First-principles data

Task: estimate the GW (G0W0@HSE06) result for Rb2ZrCl6 (rubidium hexachlorozirconate) [P-3m1].
Answer: calculated band gap 6.64 eV

Q: What does HSE06 give for Cd3Na2S6 [P-4m2]?
A: The calculated band gap is 0.98 eV.

Task: estimate the r²SCAN+rVV10 result for BeBi2Sn [P4/nmm].
Answer: calculated band gap 0.00 eV

Task: estimate the HSE06 result for a random alloy of In0.5Dy0.5TaO4 [P2/c] (remark: 4f levels left out).
Answer: calculated band gap 5.49 eV

Task: estimate the rev-vdW-DF2+U result for OSc2Ti [P6_3/mmc] (+2% (0001) biaxial strain).
Answer: calculated band gap 0.00 eV

Q: What does HSE06 give for Ca2Hf3O8 [C2/m]?
A: The calculated band gap is 5.82 eV.

Q: What does HSE06 give for B2K2S5 [Pnma]?
A: The calculated band gap is 3.89 eV.

Task: estimate the LDA result for Al6Ni5Pt [Cmmm].
Answer: calculated band gap 0.00 eV

Q: What does DD-r²SCANH give for HoO9Ta3 [P2_1/m] (remark: 4f levels left out)?
A: The calculated band gap is 5.64 eV.

Q: What does r²SCAN+rVV10 give for CuO2Tl3 [Pnnm]?
A: The calculated band gap is 0.15 eV.

Task: estimate the LDA result for Bi3In4Sb [P-43m].
Answer: calculated band gap 0.00 eV

Task: estimate the SCAN+rVV10 result for the (11-20) surface plane of CoSi4Ti [R-3m] (film 7.2 angstroms in thickness).
Answer: calculated band gap 0.00 eV

Q: What does HSE06 give for BaIn2Mg [Fm-3m] (at the lattice parameters of CaMgIn2)?
A: The calculated band gap is 0.00 eV.

Task: estimate the r2SCAN result for Ag2Al3CuO6 [C2/m].
Answer: calculated band gap 1.92 eV

Q: What does HSE06 give for Cu2KNaSe2 [P-3m1]?
A: The calculated band gap is 1.30 eV.

Task: estimate the r2SCAN result for Ni5PtAl2 [Pbam].
Answer: calculated band gap 0.00 eV

Task: estimate the GW (G0W0@r²SCAN) result for PbO [Pmn21] (on the lattice of SnO).
Answer: calculated band gap 2.32 eV
Experimentally, unstrained PbO (phase not stated) has a band gap of 2.8 eV.

Q: What does GW (G0W0@HSE06) give for O8Rb2Se2Sn [R-3m]?
A: The calculated band gap is 5.83 eV.

Q: What does HSE06 give for Cu3MgMn4O12 [Im-3]?
A: The calculated band gap is 1.36 eV.

Task: estimate the HSE06 result for ZnGeAs2 (zinc germanium arsenide) [P-4m2].
Answer: calculated band gap 0.20 eV
In experiments on ZnGeAs2 (I-42d), the band gap is 1.15 eV.

Task: estimate the LDA result for Al3CoNi2Pt2 [R3m].
Answer: calculated band gap 0.00 eV

Task: estimate the HSE06 result for C3Hf4N [Cmmm].
Answer: calculated band gap 0.00 eV

Q: What does r²SCAN+rVV10 give for Br4Cl3SSc3 [P3m1]?
A: The calculated band gap is 2.95 eV.

Task: estimate the r2SCAN result for B2 CdSc [Pm-3m].
Answer: calculated band gap 0.00 eV